Simulation summary

[DFT (r2SCAN)] In2SiTe [I-42d]: Kurtz–Perry effective second-harmonic generation coefficient d_KP = 163 pm/V, maximum SHG coefficient d for parallel pump and harmonic polarizations = 223 pm/V, Miller's delta = 0.128 pm/V
[DFT (r2SCAN)] SrGaO(BO3) [Pbam]: Kurtz–Perry effective second-harmonic generation coefficient d_KP = 0.00 pm/V, maximum SHG coefficient d for parallel pump and harmonic polarizations = 0.00 pm/V
[DFT (r2SCAN)] CaAl2SiO6 [C2]: Kurtz–Perry effective second-harmonic generation coefficient d_KP = 0.27 pm/V, maximum SHG coefficient d for parallel pump and harmonic polarizations = 0.49 pm/V, Miller's delta = 0.034 pm/V
[DFT (r2SCAN)] Cd2ZnTe3 [Cc]: Kurtz–Perry effective second-harmonic generation coefficient d_KP = 54.1 pm/V, maximum SHG coefficient d for parallel pump and harmonic polarizations = 74.4 pm/V, Miller's delta = 0.184 pm/V